Computed values

Zr$_3$Te$_2$ in I4/mmm; r²SCAN+D3(BJ); unit cell volume: 254.4 Å³; number of atoms in the cell: 10; volume per atom: 25.44 Å³
Ga$_3$Al$_5$N$_7$P in P3m1; r²SCAN; unit cell volume: 187.0 Å³; number of atoms in the cell: 16
ZrMnCoSn in F-43m; r²SCAN+rVV10 (remark: doubtful: the cells may be in different spin or electronic states, so their differences needn't come from the stated change); unit cell volume: 239.8 Å³; number of atoms in the cell: 16
Ag$_3$AuCu$_2$Sn$_2$ in Amm2; GGA-PBE; cell volume V: 286.4 Å³; number of atoms in the cell: 16